Computed values

DFT-r2SCAN predicts that SrAg2F8 in #97 has a Fröhlich polaron constant α of conduction electrons of 8.03, a Fröhlich polaron coupling constant for holes of 7.03 and an effective LO phonon energy ħω_LO of 34 meV.